Computed values

Sn5InCo3 (P6/mmm, No. 191) was studied in DFT-r2SCAN, where its ħω_p equals 3.95 eV, its Fermi velocity vF (rms) equals 4.42 ×10⁵ m/s, its ρ0λ product equals 15.3 ×10⁻¹⁶ Ω m², its minimum plasma frequency equals 3.77 eV, its ωp,max equals 4.28 eV and its resistivity–mean free path product along the best axis equals 13.6 ×10⁻¹⁶ Ω m².
Mg6YLa2 (P6/mmm, No. 191) was studied in DFT-r2SCAN, where its ħω_p equals 3.42 eV, its Fermi velocity vF (rms) equals 3.97 ×10⁵ m/s, its ρ0λ product equals 17.7 ×10⁻¹⁶ Ω m², its minimum plasma frequency equals 2.76 eV, its ωp,max equals 4.45 eV and its resistivity–mean free path product along the best axis equals 10.7 ×10⁻¹⁶ Ω m².
Within DFT-r2SCAN, ordered ScIn0.5Al2.5 (Amm2, No. 38) is found to have a ħω_p of 4.86 eV, a Fermi velocity vF (rms) of 5.96 ×10⁵ m/s, a ρ0λ product of 13.0 ×10⁻¹⁶ Ω m², a minimum plasma frequency of 4.63 eV, an ωp,max of 5.14 eV and a resistivity–mean free path product along the best axis of 11.9 ×10⁻¹⁶ Ω m².
Zr2NaAsTe2 (R-3m, No. 166) was studied in r²SCAN+rVV10, where its ħω_p equals 3.05 eV, its Fermi velocity vF (rms) equals 5.34 ×10⁵ m/s, its ρ0λ product equals 30.3 ×10⁻¹⁶ Ω m², its minimum plasma frequency equals 0.92 eV, its ωp,max equals 3.67 eV and its resistivity–mean free path product along the best axis equals 20.8 ×10⁻¹⁶ Ω m².